DFT results

crystal; space group; method; nickel 3d density of states at the Fermi energy per eV per nickel atom; cobalt 3d density of states at the Fermi energy per eV per cobalt atom; sulfur 3p density of states at the Fermi energy per eV per sulfur atom
Ni3Co3S8; R-3m; r²SCAN; 0.28; 0.59; 0.29